DFT results

| Compound | Symmetry | Functional | Result |
|---|---|---|---|
| HfZrO4 | Pm | r²SCAN | ε∞ 4.86; minimum optical phonon frequency at q = 0 133 cm-1; wavenumber of the highest vibrational mode at the Brillouin zone center with TO–LO splitting 730 cm-1; mean infrared-active phonon frequency 233 cm-1; lattice contribution to the static permittivity 18.3 |
| Sr₄Fe₃ZrO₁₂ | R3̄ | PBEsol+U | ε∞ 10.70; minimum optical phonon frequency at q = 0 24 cm-1; wavenumber of the highest vibrational mode at the Brillouin zone center with TO–LO splitting 779 cm-1 |
| CaMgZr₂N₄ | I4̄m2 | r²SCAN | ε∞ 8.84; minimum optical phonon frequency at q = 0 20 cm-1; wavenumber of the highest vibrational mode at the Brillouin zone center with TO–LO splitting 655 cm-1; lowest IR-active phonon frequency 20 cm-1 |
| ZrNb₂O₆F₂ | Cmm2 | r²SCAN | ε∞ 3.88; minimum optical vibrational frequency -21 cm-1; wavenumber of the highest vibrational mode at the Brillouin zone center with TO–LO splitting 950 cm-1; highest principal index of refraction 2.10; largest principal value of Z*(Zr) 8.77 e |